Simulation summary

| Compound | Space group | Functional | Result |
|---|---|---|---|
| FeVO4 | I4/mmm | r2SCAN+U | volume of the unit cell 275.8 Å³; number of formula units Z 4 |
| hexagonal intermetallic LuNi₂Al₃ | P6/mmm, no. 191 | DFT-PBE | volume of the unit cell 279.4 Å³; number of formula units Z 3 |
| monoclinic Cd₁₁In(CN₂)₁₂ | C2/m, no. 12 | B3LYP | volume of the unit cell (Z = 2) 1334 Å³ |
| CaNi2O4 | P2/c | r2SCAN+U | volume of the unit cell 312.8 Å³; number of atoms in the cell 28 |